Calculated properties

rhombohedral Cs<sub>4</sub>STe [#166]
functional: PBEsol0
conventional cell volume (hexagonal axes): 894.9 Å³
number of formula units Z: 3
volume per atom: 49.72 Å³

orthorhombic AlCuMg [#74]
functional: vdW-DF2
conventional cell volume: 199.2 Å³
number of formula units Z: 4
volume per atom: 16.60 Å³